Simulation summary

r2SCAN+rVV10 shifted to the HSE06 gap gives GaGeBr (Cmcm) a refractive index at long wavelengths of 2.91, an electronic permittivity of 8.47, a refractive index at 589 nm of 3.23, a birefringence at long wavelengths of 0.786, a birefringence at 589 nm of 1.083 and an onset of direct absorption at 1 per μm of 0.96 eV.